[r2SCAN+rVV10] Sc3AsSe6 (space group C2/m): cell volume V = 978.4 Å³, number of formula units Z = 4
[r²SCAN] Ca₄B₆O₁₃ (space group I-43m): unit cell volume (Z = 2) = 491.3 Å³